## AuSb$_2$Sn$_2$ (space group Aea2)
MACE-MPA-0 (machine-learned potential) results
unit cell volume: 530.8 Å³
number of formula units Z: 4

## Ge$_5$SiTi$_2$Zr (space group C2)
GGA-PBEsol results
conventional cell volume: 287.9 Å³
number of formula units Z: 2

## O$_6$PbTeTi (space group P$\bar{3}$1c)
r²SCAN results
unit cell volume (Z = 2): 253.4 Å³
volume per atom: 14.08 Å³

## AlCaGaTe$_4$ (space group I222)
GGA-PBE results
volume of the unit cell (Z = 2): 447.6 Å³

## Li2DyPb (space group Fm-3m)
r²SCAN results
volume of the conventional unit cell (16 atoms): 321.4 Å³

## AlAs$_5$B$_2$Ga$_2$ (space group Imm2)
MACE-MPA-0 (machine-learned potential) results
volume of the unit cell: 388.6 Å³
number of atoms in the cell: 20

## Al3AsSe3 (space group Cm)
r2SCAN+rVV10 results
unit cell volume (Z = 2): 338.4 Å³
volume per atom: 24.17 Å³

## Ge$_5$Hf$_3$Sn$_2$ (space group R3m)
GGA-PBEsol results
volume of the unit cell (hexagonal axes): 840.7 Å³
number of atoms in the cell: 30

## B2 LuZn
GGA-PBEsol results
unit cell volume: 40.37 Å³
number of formula units Z: 1

## As$_4$BeGe$_2$Zn (space group I$\bar{4}$2m)
GGA-PBEsol results
conventional cell volume (16 atoms): 334.0 Å³

## Sc$_5$Si$_6$ (space group Cmmm)
r2SCAN+rVV10 results
cell volume (Z = 2): 388.3 Å³

## LiCd3Ti4Al4Ga4 (space group Fmm2)
r²SCAN results
volume of the conventional unit cell (64 atoms): 1047 Å³